Computed values

CuInO$_{3}$ (R3m) was studied in DFT-r2SCAN, where its magnetization M equals 0.00 μB per atom.
PbIn$_{4}$Te$_{3}$ (I4/mcm) was studied in r2SCAN+rVV10, where its magnetization M equals 0.00 μB per atom.
Cs2NaFeCl6 double perovskite (Fm-3m) (+0.75% shear strain between [001] and [110]) was studied in DFT-HSE06, where its magnetization M equals 0.50 μB per atom.
Within r2SCAN+rVV10, Ga$_{2}$Te$_{5}$ (P2$_{1}$/c) is found to have a magnetization M of 0.00 μB per atom.
Within r2SCAN+U+rVV10, MgV$_{8}$O$_{20}$ (Pm) is found to have a magnetization M of 0.07 μB per atom.
Cs5CBr4 (P-1) was studied in DFT-r2SCAN, where its magnetization M equals 0.00 μB per atom.
Within r2SCAN+U, La$_{2}$NiSnO$_{6}$ (P2$_{1}$/c) is found to have a magnetization M of 0.00 μB per atom.
SrMn$_{2}$Bi$_{2}$ (P-3m1) was studied in DFT-HSE06, where its magnetization M equals 0.00 μB per atom.
CsSmZnTe$_{3}$ (Cmcm) was studied in r2SCAN+rVV10 (remark: 4f moments left out), where its magnetization M equals 0.00 μB per atom.
Ga$_{2}$SnVO$_{4}$ (P1) was studied in r2SCAN+U+rVV10, where its magnetization M equals 0.00 μB per atom.
The (110) face of MnAuAg (I4mm) (9.4 Å thick film) was studied in DFT-PBEsol, where its magnetization M equals 1.37 μB per atom.
Mg$_{14}$ZrAl (P-6m2) was studied in DFT-r2SCAN, where its magnetization M equals 0.02 μB per atom.
Within DFT-r2SCAN, GeN (R-3m) is found to have a magnetization M of 0.00 μB per atom.
Within DFT-HSE06, the (110) face of CoPt (I4$_{1}$/amd) (9.2 Å thick film) (remark: doubtful: the cells may be in different spin or electronic states, so their differences needn't come from the stated change) is found to have a magnetization M of 1.26 μB per atom.
Within DFT-r2SCAN, VRuP (Pnma) is found to have a magnetization M of 0.00 μB per atom.
KClO$_{2}$ (Cmcm) was studied in DFT-r2SCAN, where its magnetization M equals 0.00 μB per atom.